{"compound": "CsNaLi4AsP", "space_group": "Pmm2, #25", "method": "PBEsol", "remark": "doubtful", "orientationally averaged effective hole mass (harmonic average) [m_e]": 0.396}
{"compound": "4H-silicon carbide", "space_group": "P63mc, #186", "system": "Si-site Mo, 2a site at (0, 0, 0)", "method": "HSE06", "300 K emission peak width (FWHM) for capture of a CBM electron by the +1 charge state [eV]": 0.44}
{"compound": "Ba3(BO3)As", "space_group": "P63/mmc", "system": "Ba vacancy, site 4f at 1/3 2/3 0.6", "method": "r²SCAN with HSE06 band edges", "remark": "further charges may be stable", "(−/2−) double acceptor level above the valence band [eV]": 0.62, "(−/2−) double acceptor level below the conduction band [eV]": 1.68}
{"compound": "NaBa4B10O18ClF2", "space_group": "P21/c, #14", "method": "r2SCAN", "minimum B–O interatomic distance [Å]": 1.35, "minimum Na–F interatomic distance [Å]": 2.26, "minimum Ba–F interatomic distance [Å]": 2.61, "minimum Ba–O interatomic distance [Å]": 2.65, "minimum Ba–Cl interatomic distance [Å]": 3.25}
{"compound": "Mg8ZnN6", "space_group": "P63/mcm, #193", "method": "r2SCAN", "crystal density [g/cm^3]": 3.07, "signed distance to the hull of all other phases (positive above) [meV per atom]": 51, "cohesive energy (E_coh) [eV/atom]": 3.71}
{"compound": "Ba2AsTaO6", "space_group": "Fm-3m, #225", "method": "PBEsol", "bulk modulus B0 [GPa]": 152}
{"compound": "ordered Hf0.5Zr0.5N", "space_group": "C2/m, #12", "method": "PBEsol", "V/N [Å^3/atom]": 11.6}
{"compound": "CsBe2(HPO4)(PO4)", "space_group": "P-1, #2", "method": "r2SCAN", "minimum H–O interatomic distance [Å]": 0.99, "minimum P–O interatomic distance [Å]": 1.50, "minimum Be–O interatomic distance [Å]": 1.57, "minimum Cs–O interatomic distance [Å]": 3.05}